Simulation summary

| formula | space group | case | theory | remark | result |
|---|---|---|---|---|---|
| BaSrSn | Pnma | electrons | HSE06+SOC | - | Seebeck coefficient at 600 K (doping 1e+18 per cm³) -194 μV/K; Seebeck coefficient at 600 K (doping 1e+19 per cm³) -303 μV/K; Seebeck coefficient at 600 K (doping 1e+20 per cm³) -152 μV/K; Seebeck coefficient at 600 K (doping 1e+21 per cm³) -57 μV/K |
| Cu2CdO4 | I41/amd | electrons | r2SCAN+SOC | The undoped crystal's own electrons and holes change the coefficient by 10 μV/K or more up to 10¹⁸ per cm³ at 600 K and up to 10¹⁹ at 900 K, and the second set's often at heavier doping and lower temperature too. Those values hang on the gap, and on giving electrons and holes the same relaxation time. r2SCAN usually makes a gap too narrow. HSE06 gives these bands a gap of 2.40 eV | Seebeck coefficient at 600 K (doping 1e+18 per cm³) -651 μV/K; Seebeck coefficient at 600 K (doping 1e+19 per cm³) -556 μV/K; Seebeck coefficient at 600 K (doping 1e+20 per cm³) -360 μV/K; Seebeck coefficient at 600 K (doping 1e+21 per cm³) -171 μV/K |
| BaMg2Se3 | Immm | electrons | r2SCAN+SOC | - | Seebeck coefficient at 600 K (doping 1e+18 per cm³) -478 μV/K; Seebeck coefficient at 600 K (doping 1e+19 per cm³) -284 μV/K; Seebeck coefficient at 600 K (doping 1e+20 per cm³) -114 μV/K |
| ZnCd4O5 | R3m | hole carriers | r2SCAN+SOC | The undoped crystal's own electrons and holes change the coefficient by 10 μV/K or more up to 10¹⁹ per cm³ at 300 K, up to 10²⁰ at 600 K and up to 10²⁰ at 900 K, and the second set's often at heavier doping and lower temperature too. Those values, of which some even have their sign reversed, hang on the gap, and on giving electrons and holes the same relaxation time. r2SCAN usually makes a gap too narrow | Seebeck coefficient at 600 K (doping 1e+18 per cm³) -120 μV/K; Seebeck coefficient at 600 K (doping 1e+19 per cm³) -81 μV/K; Seebeck coefficient at 600 K (doping 1e+20 per cm³) 263 μV/K; Seebeck coefficient at 600 K (doping 1e+21 per cm³) 168 μV/K |